Computed values

[revPBE] ulexite (NaCaB5O6(OH)6·5H2O): cell volume V (Z = 2) = 764.0 Å³
[MACE-MPA-0 (machine-learned potential)] FeSi2 [Fm-3m]: unit cell volume (12 atoms) = 157.1 Å³
[DFT (r2SCAN)] SmSF [Amm2, No. 38]: unit cell volume (30 atoms) = 522.3 Å³
[DFT (r2SCAN)] InAl3P4 [R3m, No. 160]: cell volume V (hexagonal axes) = 522.5 Å³, number of atoms in the cell = 24
[PET-OMat-S (machine-learned potential)] Ru8Ge2BP [I4mm, No. 107]: cell volume V (24 atoms) = 332.0 Å³
[DFT-PBEsol] W9Nb2 [C2/m, No. 12]: unit-cell volume = 351.5 Å³, number of formula units Z = 2, volume per atom = 15.98 Å³
[r2SCAN+SOC] SrHN [I4mm]: volume of the unit cell (6 atoms) = 85.89 Å³, volume per atom = 14.31 Å³
[DFT (r2SCAN)] HCdOF [Pmn21, No. 31]: cell volume V (8 atoms) = 92.51 Å³
[DFT (r2SCAN)] Cu2ZnO2 [P41212, No. 92]: unit cell volume (Z = 4) = 240.4 Å³
[r2SCAN+U] Ni4MnO5 [C2/c, No. 15]: unit cell volume (40 atoms) = 378.8 Å³
[r2SCAN+rVV10] BaThBr6 [Pmma]: unit cell volume (16 atoms) = 496.8 Å³
[vdW-DF-C09] ZrMoTe8 [P422, No. 89]: unit cell volume (Z = 1) = 296.1 Å³
[DFT (r2SCAN)] Ti2Au2AlGa [P-4m2, No. 115]: unit cell volume = 111.2 Å³, number of formula units Z = 1, volume per atom = 18.54 Å³
[SOGGA] AgSbTe2 [Amm2, No. 38]: unit cell volume (Z = 2) = 208.4 Å³
[DFT (r2SCAN)] Ti2Ni3Rh3 [Pmmm, No. 47]: unit cell volume = 102.4 Å³, number of formula units Z = 1
[PET-MAD-S 1.6 (machine-learned potential)] Nb3Cu2 [I4/mmm, No. 139]: unit cell volume = 156.6 Å³, number of atoms in the cell = 10
[DFT-PBEsol] BaNiZnF6 [P312, No. 149]: unit cell volume = 136.0 Å³, number of atoms in the cell = 9
[DFT-PBE] LaAlSc2O6 [P-3m1, No. 164]: cell volume (Z = 1) = 133.5 Å³, volume per atom = 13.35 Å³
[r2SCAN+rVV10] SrNi2P2 [I4/mmm, No. 139]: unit-cell volume (10 atoms) = 165.3 Å³
[MEAM (force field)] Co3Cu2 [R-3m, No. 166]: unit cell volume (hexagonal axes, 15 atoms) = 172.2 Å³
[SCAN] Ca6ZrS8 [Fm-3m]: volume of the unit cell (Z = 4) = 1436 Å³
[r2SCAN+D3(BJ)] Sn2SSe3 [R-3m, No. 166]: unit cell volume (hexagonal axes, 36 atoms) = 931.1 Å³, volume per atom = 25.86 Å³
[r2SCAN+U] NiIn2GeO6 [C2221, No. 20]: volume of the conventional unit cell (80 atoms) = 962.4 Å³
[vdW-DF3-opt2] Cs2PtCl2Br2 [Pmm2, No. 25]: cell volume V (7 atoms) = 262.6 Å³